{"compound": "AuOSb", "space_group": "P21/m", "system": "spin-restricted", "method": "r2SCAN+rVV10", "theoretical band gap [eV]": 0.00}
{"compound": "AgCd2AlO4", "space_group": "I-42m", "method": "HSE06", "theoretical band gap [eV]": 1.36}
{"compound": "AlCCl4CuO", "space_group": "P-1", "system": "uniaxially strained by +1% along [100]", "method": "rVV10", "lowest Γ-point phonon frequency excluding acoustic modes (imaginary reported as negative) [cm⁻¹]": 29.51}
{"compound": "orthorhombic BeSiN2(010) deposited on cubic InSb(110)", "method": "r2SCAN+rVV10 with HSE06 band edges", "valence band lineup (BeSiN2 measured from InSb) [eV]": -2.39, "conduction band lineup (BeSiN2 measured from InSb) [eV]": 4.02}
{"compound": "BaCF4N2Ti", "space_group": "C2/m", "method": "r2SCANh", "theoretical band gap [eV]": 2.93}
{"compound": "O9P2Ti2", "space_group": "P-1", "system": "titanium-site niobium (Nb_Ti), lattice site 2i, frac. coords [0.28, 0.77, 0.15]", "method": "HSE06", "remark": "further charges may be stable", "(+/0) donor level above the valence band [eV]": 3.88, "(+/0) donor level below the conduction band [eV]": 0.92}
{"compound": "LiTlSrO3 (lithium thallium strontium oxide)", "space_group": "P21/m", "method": "r2SCAN", "electric field gradient Vzz at Sr [×10²¹ V/m²]": -2.90, "asymmetry parameter of the electric field gradient at Sr": 0.46, "magnitude of the Sr quadrupole coupling constant [MHz]": 21.4, "highest NQR transition frequency for Sr [MHz]": 3.50}
{"compound": "BaSn2VF8 (barium tin vanadium fluoride)", "space_group": "P-1", "method": "r2SCAN+U", "√⟨u_a²⟩ of Ba at 298 K [Å]": 0.152, "√⟨u_b²⟩ of Ba at 298 K [Å]": 0.117, "root mean square atomic displacement (Ba, ∥ c, 298 K) [Å]": 0.103, "√⟨u_a²⟩ of Sn at 298 K [Å]": 0.115, "√⟨u_b²⟩ of Sn at 298 K [Å]": 0.111, "root mean square atomic displacement (Sn, ∥ c, 298 K) [Å]": 0.111}
{"compound": "intermetallic ScZrPd2Zn2", "space_group": "P-3m1", "method": "r2SCAN", "minimum palladium–zinc bond distance d_min [Å]": 2.55, "minimum scandium–zinc bond distance d_min [Å]": 2.95, "minimum zirconium–palladium bond distance d_min [Å]": 2.96}
{"compound": "(AgxCu1−x)2ZnSnS4 (x = 0.1)", "space_group": "I-42m", "system": "disordered solid solution", "method": "HSE06", "theoretical bandgap bowing coefficient b [eV]": 0.40}
{"compound": "Er6Al2Ge7", "space_group": "C2/m", "method": "r2SCAN+rVV10", "r2SCAN+rVV10 work of adhesion Wad with Mg(0001) [J m⁻²]": 1.59, "adhesion-to-cohesion ratio for contact with magnesium (0001) at the r²SCAN-rVV10 level": 1.125}
{"compound": "K3TlPa2Se6 (potassium thallium protactinium selenide)", "space_group": "C2/m", "method": "r2SCAN+rVV10", "ΔE_hull [meV/atom]": 35, "crystal binding energy relative to isolated atoms [eV/atom]": 4.40, "calculated density [g/cm^3]": 5.58, "formation energy with SOC [eV/atom]": -1.468}
{"compound": "BrClFrI", "space_group": "R3m", "system": "iodine-site selenium (Se_I), 1 of 8 replaced", "method": "HSE06", "theoretical widest DOS gap near the Fermi level EF [eV]": 1.259, "total spin magnetic moment of the cell [Bohr magnetons]": 1, "maximum spin magnetic moment on a single atom [Bohr magnetons]": 0.501}
{"compound": "intermetallic Ca2LaIr", "space_group": "Pnma", "method": "r2SCAN", "formation energy from the elements [eV/atom]": -0.42}
{"compound": "FrRuF6 (francium ruthenium fluoride)", "space_group": "R-3m", "method": "r2SCAN shifted to the HSE06 gap", "refractive index perpendicular to the c axis at 589 nm": 1.64, "real part of the refractive index for E ∥ c at 589 nm": 1.65}
{"compound": "SSeSn2", "space_group": "P21/m", "method": "r2SCAN+rVV10", "electron effective mass along [010] [m_e]": 0.22, "me* at 4° from a [m_e]": 0.23, "electron effective mass me* at 4° from the (001) normal [m_e]": 0.59}
{"compound": "intermetallic MoRh2Co", "space_group": "I4/mmm", "system": "(100) slab, 7.5-Å-thick slab", "method": "LDA", "magnetic moment per atom [Bohr magnetons per atom]": 0.26}
{"compound": "AgP2S6Y", "space_group": "P-31c", "system": "hole carriers", "method": "HSE06 with spin–orbit coupling", "Seebeck coefficient at 900 K and a carrier concentration of 1e+18 cm⁻³ [μV K⁻¹]": 813, "Seebeck coefficient at 900 K and a carrier concentration of 1e+19 cm⁻³ [μV K⁻¹]": 614, "Seebeck coefficient at 900 K and a carrier concentration of 1e+20 cm⁻³ [μV K⁻¹]": 416, "Seebeck coefficient at 900 K and a carrier concentration of 1e+21 cm⁻³ [μV K⁻¹]": 220}
{"compound": "intermetallic La4Ni2Ag3", "space_group": "P2/m", "method": "r2SCAN", "interband imaginary permittivity ε″ at 3 eV": 9.7, "interband imaginary permittivity ε″ at 5 eV": 5.3}
{"compound": "AuCrTe4 (gold chromium telluride)", "space_group": "P2/m", "method": "PBEsol", "current-weighted carrier mean free path ℓ (300 K) [nm]": 8.7, "absolute spin polarisation of the current [%]": 0.0}
{"compound": "intermetallic CaAl12", "space_group": "I4/mmm", "method": "r2SCAN", "bare plasma frequency ωpl [eV]": 7.38, "root-mean-square Fermi velocity [×10⁵ m/s]": 9.53, "bulk resistivity × electron mean free path [×10⁻¹⁶ Ω m²]": 9.11, "ħω_p,min [eV]": 7.28, "largest principal plasma frequency [eV]": 7.58, "ρλ along the most favorable axis [×10⁻¹⁶ Ω m²]": 8.68}
{"compound": "Na2CuNbS4 (sodium copper niobium sulfide)", "space_group": "P-42m", "method": "r2SCAN+rVV10", "electric field gradient Vzz at S [×10²¹ V/m²]": 3.91, "asymmetry parameter of the electric field gradient at S": 0.31, "magnitude of the S quadrupole coupling constant [MHz]": 6.56, "highest NQR transition frequency for S [MHz]": 3.33}
{"compound": "LaOSbZn", "space_group": "P4/nmm", "method": "HSE06 with spin–orbit coupling", "intrinsic Seebeck coefficient along the a axis at room temperature [μV K⁻¹]": -199, "intrinsic Seebeck coefficient along the a axis at 600 K [μV K⁻¹]": -132, "intrinsic Seebeck coefficient along the a axis at 900 K [μV K⁻¹]": -94, "undoped thermopower at room temperature with ∇T along c [μV K⁻¹]": -113, "undoped thermopower at 600 K with ∇T along c [μV K⁻¹]": -59, "undoped thermopower at 900 K with ∇T along c [μV K⁻¹]": -10}
{"compound": "rhombohedral IrF3(01-12) deposited on rhombohedral GaF3(01-12)", "method": "r2SCAN+rVV10 with HSE06 band edges", "valence band lineup (IrF3 measured from GaF3) [eV]": 4.32, "conduction band lineup (IrF3 measured from GaF3) [eV]": -0.21}
{"compound": "cesium hexafluorohafnate (Cs2HfF6)", "space_group": "P-3m1", "system": "hole carriers", "method": "HSE06 with spin–orbit coupling", "remark": "The holes are so heavy that they may hop rather than move in bands, which the calculation assumes", "maximum PF/τ at room temperature [×10¹⁰ W/(m K² s)]": 8.6, "maximum PF/τ at 600 K [×10¹⁰ W/(m K² s)]": 10, "maximum PF/τ at 900 K [×10¹⁰ W/(m K² s)]": 9.5}
{"compound": "Li3Dy2ErS6 (lithium dysprosium erbium sulfide)", "space_group": "C2/m", "method": "r2SCAN", "remark": "4f levels left out", "theoretical lowest direct bandgap [eV]": 2.85}
{"compound": "CaCl2·2H2O", "space_group": "Pbcn", "system": "n-type conduction", "method": "r2SCAN with spin–orbit coupling", "Seebeck coefficient at 900 K and a carrier concentration of 1e+18 cm⁻³ [μV K⁻¹]": -541, "Seebeck coefficient at 900 K and a carrier concentration of 1e+19 cm⁻³ [μV K⁻¹]": -345, "Seebeck coefficient at 900 K and a carrier concentration of 1e+20 cm⁻³ [μV K⁻¹]": -162}
{"compound": "1T'-MoTe2(001)/rhombohedral Ti8C5(0001) junction", "method": "r2SCAN+rVV10", "W_sep [J m⁻²]": 2.19, "d_min (film–substrate) [Å]": 2.71, "junction contact potential [eV]": 0.03}
{"compound": "B6CaO18Sr6Zr", "space_group": "R-3", "system": "(11-20) slab, O-terminated, with half a plane of Sr and Sr beneath", "method": "r2SCAN", "outward relaxation of surface O atoms relative to the slab center [Å]": -0.05}
{"compound": "CuOsBr6 (copper osmium bromide)", "space_group": "C2/m", "method": "r2SCAN+U+rVV10", "magnitude of the spin contribution to the copper magnetic moment in the presence of SOC [Bohr magnetons]": 0.46, "magnitude of the spin contribution to the osmium magnetic moment in the presence of SOC [Bohr magnetons]": 1.04}
{"compound": "MnB4", "space_group": "Pnnm", "system": "at 300 K", "method": "r2SCAN", "remark": "metallic, and in good metals electrons carry most of the heat; the lattice part leaves out scattering by electrons, so may be too high", "electronic thermal conductivity at room temperature from the Wiedemann–Franz law (PBEsol) [W m-1 K-1]": 20, "lattice thermal conductivity κL in the a direction [W m-1 K-1]": 60, "κL,b [W m-1 K-1]": 82, "κ_lat (c axis) [W m-1 K-1]": 65}
{"compound": "BaCd2", "space_group": "Imma", "method": "r2SCAN", "interband imaginary permittivity ε″ at 0.5 eV": 81, "interband imaginary permittivity ε″ at 0.75 eV": 50, "interband imaginary permittivity ε″ at 1 eV": 24, "interband imaginary permittivity ε″ at 1.25 eV": 19, "interband imaginary permittivity ε″ at 1.5 eV": 21, "interband imaginary permittivity ε″ at 2 eV": 17}